Computed values

We ran r2SCAN+U on Ca2CrTaO6 (P21/c) (at 300 K) and found that its 100 × F_cubic/F_harmonic at classical thermal displacements is 14, its percent 4-phonon contribution to τ⁻¹ of heat-carrying phonons is 6 and its off-diagonal contribution to lattice thermal conductivity in percent is 7.
When ordered BaSe0.8S0.2 (Immm, no. 71) (600 K) is calculated with r2SCAN+rVV10, the 100 × F_cubic/F_harmonic at classical thermal displacements is 28, the percent 4-phonon contribution to τ⁻¹ of heat-carrying phonons is 17 and the off-diagonal contribution to lattice thermal conductivity in percent is 10.